{"compound": "AgIrLa2", "space_group": "P21/m", "method": "r2SCAN", "unit cell volume [Å³]": 213.0, "number of atoms in the cell": 8}
{"compound": "hcp Co", "space_group": "P63/mmc", "method": "PET-OMat-S (machine-learned potential)", "cell volume V (2 atoms) [Å³]": 21.58}